Calculated properties

| formula | space group | theory | result |
|---|---|---|---|
| rhombohedral ThZnAsN | R-3m, #166 | r²SCAN | unit cell volume (hexagonal axes, Z = 6) 459.8 Å³ |
| rhombohedral ZrTeHCl | R3m, #160 | r²SCAN+D3(BJ) | unit cell volume (hexagonal axes) 239.2 Å³; number of formula units Z 3 |